We ran HSE06+SOC on Mo₂S₄Se₂W (P3m1) and found that its Seebeck coefficient at zero doping and 600 K with 1/τ(E) ∝ DOS(E) is -470 μV/K and its Seebeck coefficient at zero doping and 900 K with 1/τ(E) ∝ DOS(E) is -372 μV/K.

When α-As₂BaZn₂ is calculated with HSE06+SOC, the Seebeck coefficient at zero doping and 900 K with 1/τ(E) ∝ DOS(E) is -176 μV/K.

We ran r²SCAN+SOC on beta1-NiZn (P4/mmm) (remark: The undoped crystal's own electrons and holes change the coefficient by 10 μV/K or more up to 10²¹ per cm³ at 300 K, up to 10²¹ at 600 K and up to 10²¹ at 900 K, and the second set's often at heavier doping and lower temperature too. Those values, of which some even have their sign reversed, hang on the overlap, and on giving electrons and holes the same relaxation time) and found that its Seebeck coefficient at zero doping and 300 K with 1/τ(E) ∝ DOS(E) is -4 μV/K, its Seebeck coefficient at zero doping and 600 K with 1/τ(E) ∝ DOS(E) is -9 μV/K and its Seebeck coefficient at zero doping and 900 K with 1/τ(E) ∝ DOS(E) is -13 μV/K.

We ran HSE06+SOC on loellingite As₂Fe and found that its Seebeck coefficient at zero doping and 900 K with 1/τ(E) ∝ DOS(E) is 438 μV/K.

When Ca₂GeSe₃ (Immm) is calculated with r²SCAN+SOC, the Seebeck coefficient at zero doping and 900 K with 1/τ(E) ∝ DOS(E) is -748 μV/K.

We ran HSE06+SOC on Ca₂In₂S₅ (P3̄m1) and found that its Seebeck coefficient at zero doping and 900 K with 1/τ(E) ∝ DOS(E) is -916 μV/K.

We ran r²SCAN+SOC on Cu₂MgS₈Sn₃ (R3̄m) (remark: The undoped crystal's own electrons and holes change the coefficient by 10 μV/K or more up to 10¹⁸ per cm³ at 600 K and up to 10¹⁹ at 900 K, and the second set's often at heavier doping and lower temperature too. Those values, of which some even have their sign reversed, hang on the gap, and on giving electrons and holes the same relaxation time. r2SCAN usually makes a gap too narrow. HSE06 gives these bands a gap of 1.40 eV) and found that its Seebeck coefficient at zero doping and 600 K with 1/τ(E) ∝ DOS(E) is -545 μV/K and its Seebeck coefficient at zero doping and 900 K with 1/τ(E) ∝ DOS(E) is -359 μV/K.

When Ba₂HfS₂Se₂ (I4/mmm) is calculated with r²SCAN+SOC (remark: The undoped crystal's own electrons and holes change the coefficient by 10 μV/K or more up to 10¹⁹ per cm³ at 900 K, and the second set's often at heavier doping and lower temperature too. Those values hang on the gap, and on giving electrons and holes the same relaxation time. r2SCAN usually makes a gap too narrow. HSE06 gives these bands a gap of 1.27 eV), the Seebeck coefficient at zero doping and 600 K with 1/τ(E) ∝ DOS(E) is -699 μV/K and the Seebeck coefficient at zero doping and 900 K with 1/τ(E) ∝ DOS(E) is -532 μV/K.

When N₆ScY₅ (C2/m) is calculated with HSE06+SOC, the Seebeck coefficient at zero doping and 600 K with 1/τ(E) ∝ DOS(E) is -599 μV/K and the Seebeck coefficient at zero doping and 900 K with 1/τ(E) ∝ DOS(E) is -444 μV/K.

We ran r²SCAN+SOC on Bi4GeTe7 (P-3m1) (remark: The undoped crystal's own electrons and holes change the coefficient by 10 μV/K or more up to 10¹⁹ per cm³ at 300 K, up to 10²⁰ at 600 K and up to 10²⁰ at 900 K, and the second set's often at heavier doping and lower temperature too. Those values hang on the gap, and on giving electrons and holes the same relaxation time. r2SCAN can close a real gap. HSE06 gives these bands a gap of 0.01 eV) and found that its Seebeck coefficient at zero doping and 600 K with 1/τ(E) ∝ DOS(E) is -35 μV/K and its Seebeck coefficient at zero doping and 900 K with 1/τ(E) ∝ DOS(E) is -46 μV/K.

When InMo₃Te₃ (P6₃/m) is calculated with r²SCAN+SOC (remark: The undoped crystal's own electrons and holes change the coefficient by 10 μV/K or more up to 10²⁰ per cm³ at 300 K, up to 10²⁰ at 600 K and up to 10²⁰ at 900 K, and the second set's often at heavier doping and lower temperature too. Those values, of which some even have their sign reversed, hang on the overlap, and on giving electrons and holes the same relaxation time. r2SCAN can close a real gap), the Seebeck coefficient at zero doping and 300 K with 1/τ(E) ∝ DOS(E) is 25 μV/K, the Seebeck coefficient at zero doping and 600 K with 1/τ(E) ∝ DOS(E) is 18 μV/K and the Seebeck coefficient at zero doping and 900 K with 1/τ(E) ∝ DOS(E) is 17 μV/K.

We ran HSE06+SOC on GeSe (R3̄m) and found that its Seebeck coefficient at zero doping and 300 K with 1/τ(E) ∝ DOS(E) is 35 μV/K, its Seebeck coefficient at zero doping and 600 K with 1/τ(E) ∝ DOS(E) is 81 μV/K and its Seebeck coefficient at zero doping and 900 K with 1/τ(E) ∝ DOS(E) is 82 μV/K.

We ran r²SCAN+SOC on AgS₃Ta (Cmcm) (remark: The undoped crystal's own electrons and holes change the coefficient by 10 μV/K or more up to 10¹⁹ per cm³ at 300 K, up to 10²⁰ at 600 K and up to 10²⁰ at 900 K, and the second set's often at heavier doping and lower temperature too. Those values hang on the gap, and on giving electrons and holes the same relaxation time. r2SCAN usually makes a gap too narrow. HSE06 gives these bands a gap of 0.41 eV) and found that its Seebeck coefficient at zero doping and 300 K with 1/τ(E) ∝ DOS(E) is 2 μV/K, its Seebeck coefficient at zero doping and 600 K with 1/τ(E) ∝ DOS(E) is 14 μV/K and its Seebeck coefficient at zero doping and 900 K with 1/τ(E) ∝ DOS(E) is 21 μV/K.

We ran r²SCAN+SOC on BaSi (Cmcm) (remark: The undoped crystal's own electrons and holes change the coefficient by 10 μV/K or more up to 10²⁰ per cm³ at 300 K, up to 10²⁰ at 600 K and up to 10²¹ at 900 K, and the second set's often at heavier doping and lower temperature too. Those values, of which some even have their sign reversed, hang on the overlap, and on giving electrons and holes the same relaxation time. r2SCAN can close a real gap. HSE06 gives these bands no gap) and found that its Seebeck coefficient at zero doping and 300 K with 1/τ(E) ∝ DOS(E) is 38 μV/K, its Seebeck coefficient at zero doping and 600 K with 1/τ(E) ∝ DOS(E) is 51 μV/K and its Seebeck coefficient at zero doping and 900 K with 1/τ(E) ∝ DOS(E) is 48 μV/K.

We ran r²SCAN+SOC on Ag₅Ba₂LaS₆ (C2/m) and found that its Seebeck coefficient at zero doping and 900 K with 1/τ(E) ∝ DOS(E) is -845 μV/K.

When Ba2MgAs2 (Cmc21) is calculated with r²SCAN+SOC (remark: The undoped crystal's own electrons and holes change the coefficient by 10 μV/K or more up to 10¹⁸ per cm³ at 900 K, and the second set's often at heavier doping and lower temperature too. Those values hang on the gap, and on giving electrons and holes the same relaxation time. r2SCAN usually makes a gap too narrow. HSE06 gives these bands a gap of 1.40 eV), the Seebeck coefficient at zero doping and 600 K with 1/τ(E) ∝ DOS(E) is -591 μV/K and the Seebeck coefficient at zero doping and 900 K with 1/τ(E) ∝ DOS(E) is -476 μV/K.

We ran r²SCAN+SOC on NbIrSi (Pnma) (remark: The undoped crystal's own electrons and holes change the coefficient by 10 μV/K or more up to 10²¹ per cm³ at 300 K, up to 10²¹ at 600 K and up to 10²¹ at 900 K, and the second set's often at heavier doping and lower temperature too. Those values, of which some even have their sign reversed, hang on the overlap, and on giving electrons and holes the same relaxation time. HSE06 gives these bands no gap) and found that its Seebeck coefficient at zero doping and 300 K with 1/τ(E) ∝ DOS(E) is 3 μV/K, its Seebeck coefficient at zero doping and 600 K with 1/τ(E) ∝ DOS(E) is 1 μV/K and its Seebeck coefficient at zero doping and 900 K with 1/τ(E) ∝ DOS(E) is 1 μV/K.

We ran r²SCAN+SOC on beta-RuP4 (P-1) (remark: The undoped crystal's own electrons and holes change the coefficient by 10 μV/K or more up to 10¹⁸ per cm³ at 900 K, and the second set's often at heavier doping and lower temperature too. Those values hang on the gap, and on giving electrons and holes the same relaxation time. r2SCAN usually makes a gap too narrow. HSE06 gives these bands a gap of 1.92 eV) and found that its Seebeck coefficient at zero doping and 900 K with 1/τ(E) ∝ DOS(E) is -407 μV/K.

We ran HSE06+SOC on CuScZrSe4 (Imma) and found that its Seebeck coefficient at zero doping and 300 K with 1/τ(E) ∝ DOS(E) is -386 μV/K, its Seebeck coefficient at zero doping and 600 K with 1/τ(E) ∝ DOS(E) is -221 μV/K and its Seebeck coefficient at zero doping and 900 K with 1/τ(E) ∝ DOS(E) is -150 μV/K.

We ran r²SCAN+SOC on Br₂PdSe₆ (P1̄) (remark: The undoped crystal's own electrons and holes change the coefficient by 10 μV/K or more up to 10¹⁹ per cm³ at 900 K, and the second set's often at heavier doping and lower temperature too. Those values hang on the gap, and on giving electrons and holes the same relaxation time. r2SCAN usually makes a gap too narrow. HSE06 gives these bands a gap of 1.60 eV) and found that its Seebeck coefficient at zero doping and 600 K with 1/τ(E) ∝ DOS(E) is 263 μV/K and its Seebeck coefficient at zero doping and 900 K with 1/τ(E) ∝ DOS(E) is 102 μV/K.

When Bi₂S₃ (R3̄m) is calculated with r²SCAN+SOC (remark: The undoped crystal's own electrons and holes change the coefficient by 10 μV/K or more up to 10¹⁹ per cm³ at 600 K and up to 10²⁰ at 900 K, and the second set's often at heavier doping and lower temperature too. Those values, of which some even have their sign reversed, hang on the gap, and on giving electrons and holes the same relaxation time. r2SCAN usually makes a gap too narrow. HSE06 gives these bands a gap of 0.61 eV), the Seebeck coefficient at zero doping and 300 K with 1/τ(E) ∝ DOS(E) is -579 μV/K, the Seebeck coefficient at zero doping and 600 K with 1/τ(E) ∝ DOS(E) is -336 μV/K and the Seebeck coefficient at zero doping and 900 K with 1/τ(E) ∝ DOS(E) is -237 μV/K.

We ran r²SCAN+SOC on AgH₄MoNS₄ (I4̄) (remark: The undoped crystal's own electrons and holes change the coefficient by 10 μV/K or more up to 10¹⁸ per cm³ at 900 K, and the second set's often at heavier doping and lower temperature too. Those values hang on the gap, and on giving electrons and holes the same relaxation time. r2SCAN usually makes a gap too narrow. HSE06 gives these bands a gap of 2.02 eV) and found that its Seebeck coefficient at zero doping and 900 K with 1/τ(E) ∝ DOS(E) is -84 μV/K.

We ran HSE06+SOC on AgIn₅Te₈ (P4̄2m) and found that its Seebeck coefficient at zero doping and 600 K with 1/τ(E) ∝ DOS(E) is -724 μV/K and its Seebeck coefficient at zero doping and 900 K with 1/τ(E) ∝ DOS(E) is -487 μV/K.

When Sr6N2Te3 (I4/mmm) is calculated with HSE06+SOC, the Seebeck coefficient at zero doping and 900 K with 1/τ(E) ∝ DOS(E) is -785 μV/K.